Computed values

Compound & Symmetry & Functional & Permittivity at 633 nm (ε1) & Permittivity at 633 nm (ε2) \\
\hline
Ta$_{2}$RhTe$_{6}$ & C2/m & r²SCAN+rVV10 & 4.4 & 11 \\
Zr$_{2}$Pd$_{3}$Cu$_{4}$ & C2/m & DFT (r2SCAN) & 7.4 & 20 \\
FeAuAl$_{2}$ & P4/mmm & DFT (r2SCAN) & -4.6 & 22 \\
AgBiZnO$_{4}$ & Imma & DFT (r2SCAN) & 4.4 & 3.2 \\
Sc8CP3Se3 & R-3m & DFT (r2SCAN) & 5.3 & 5.0 \\
Ca2Pd5Ga4 & Fmmm & DFT (r2SCAN) & -7.8 & 12 \\
CaIr$_{2}$Al$_{2}$ & P4/mbm & DFT (r2SCAN) & -2.6 & 15 \\
La4Ni2Pd5 & P2/m & DFT (r2SCAN) & 3.3 & 17 \\
TaCoGa$_{2}$ & P4/mmm & DFT (r2SCAN) & -1.6 & 21 \\
Ti$_{2}$PdC & Cmcm & DFT (r2SCAN) & 1.3 & 22 \\
Sc$_{5}$As$_{4}$Te & Immm & DFT (r2SCAN) & 10 & 10 \\
Ba2MgPt2 & Immm & DFT (r2SCAN) & -3.2 & 11 \\
ZrPd2In2 & Pmmn & DFT (r2SCAN) & -4.3 & 22 \\
Ti$_{4}$Nb$_{3}$Bi & P4/mmm & DFT (r2SCAN) & -1.5 & 23 \\
HfZr$_{2}$Pt$_{2}$ & P4/mbm & DFT (r2SCAN) & -4.7 & 22 \\
Y$_{4}$RuPt$_{3}$ & P4/mmm & DFT (r2SCAN) & -6.0 & 13 \\
La$_{2}$Pt$_{6}$AlGe & C2/m & DFT (r2SCAN) & 0.16 & 26 \\
Y2Co3Ru & P63/mmc & DFT (r2SCAN) & 2.4 & 26 \\
Y6CuTe5 & C2/m & r²SCAN+rVV10 & 3.2 & 5.8 \\
Ca$_{2}$ZnIn & P4/mmm & DFT (r2SCAN) & -6.0 & 12 \\
MgPdZn3 & P21/m & DFT (r2SCAN) & -17 & 17 \\
ScTi$_{2}$Pd$_{9}$ & P4/mmm & DFT (r2SCAN) & 1.2 & 47 \\
BaPd$_{4}$Ge & C2/m & DFT (r2SCAN) & -1.4 & 15 \\
Mg$_{4}$Rh$_{7}$P$_{6}$ & Im$\bar{3}$m & DFT (r2SCAN) & 9.9 & 31 \\
gamma-TiCu & - & DFT (r2SCAN) & 2.8 & 32 \\
Ti$_{3}$PO & Cmcm & DFT (r2SCAN) & -1.1 & 24 \\
NiAgSn$_{2}$ & P$\bar{3}$m1 & DFT (r2SCAN) & -5.6 & 18 \\
Y$_{4}$PtTe$_{2}$Se & P2/m & r²SCAN+rVV10 & 5.0 & 4.8 \\
La$_{8}$PdAg$_{2}$ & C2/m & DFT (r2SCAN) & -13 & 21 \\
IrPt$_{2}$Ge$_{4}$ & C2/m & DFT (r2SCAN) & 3.4 & 21 \\
ZrCu$_{2}$Al$_{2}$ & P4/nmm & DFT (r2SCAN) & 3.0 & 14 \\
Zr3CdH & Pm-3m & DFT (r2SCAN) & -10 & 17 \\